First-principles data

Task: estimate the r2SCAN meta-GGA result for Fe2Zr3 (P4/mmm, #123).
Answer: (ρλ)_max (worst transport axis) 72.7 ×10⁻¹⁶ Ω m²

Q: What does r2SCAN meta-GGA give for ZnCu2 (I4_1/amd, #141)?
A: The (ρλ)_max (worst transport axis) is 7.68 ×10⁻¹⁶ Ω m².

Q: What does r2SCAN meta-GGA give for IrRu5 (Cm, #8)?
A: The (ρλ)_max (worst transport axis) is 6.14 ×10⁻¹⁶ Ω m².

Task: estimate the r2SCAN meta-GGA result for La3Au4Sn2 (C2/m).
Answer: (ρλ)_max (worst transport axis) 54.4 ×10⁻¹⁶ Ω m²

Q: What does r2SCAN meta-GGA give for In4Mg6Sr (P-6m2, #187)?
A: The (ρλ)_max (worst transport axis) is 25.3 ×10⁻¹⁶ Ω m².

Q: What does r2SCAN meta-GGA give for Rh2VTa (P4/mmm, #123)?
A: The (ρλ)_max (worst transport axis) is 12.9 ×10⁻¹⁶ Ω m².

Task: estimate the r2SCAN meta-GGA result for Pd2Ni2Ti2ZrAs4 (Pm, #6).
Answer: (ρλ)_max (worst transport axis) 171 ×10⁻¹⁶ Ω m²

Task: estimate the r2SCAN meta-GGA result for ordered Hf0.5Zr0.5N (R-3m, #166).
Answer: (ρλ)_max (worst transport axis) 9.07 ×10⁻¹⁶ Ω m²

Q: What does r2SCAN meta-GGA give for LaFeGa4 (Pmma)?
A: The (ρλ)_max (worst transport axis) is 61.3 ×10⁻¹⁶ Ω m².

Q: What does r2SCAN meta-GGA give for In2Pt7Ba3 (R-3m, #166)?
A: The (ρλ)_max (worst transport axis) is 29.4 ×10⁻¹⁶ Ω m².

Task: estimate the r2SCAN meta-GGA result for AuPtCa2 (P2_1/m, #11).
Answer: (ρλ)_max (worst transport axis) 31.4 ×10⁻¹⁶ Ω m²

Q: What does r2SCAN meta-GGA give for Au2PtSr2 (C2/m, #12)?
A: The (ρλ)_max (worst transport axis) is 40.8 ×10⁻¹⁶ Ω m².